Computed values

With r²SCAN, we obtain for orthorhombic TaMo₅ (Cmmm, orthorhombic) a resistivity times mean free path along worst axis of 8.72 ×10⁻¹⁶ Ω m². With r²SCAN, we obtain for YMgIr (P-62m) a resistivity times mean free path along worst axis of 24.6 ×10⁻¹⁶ Ω m².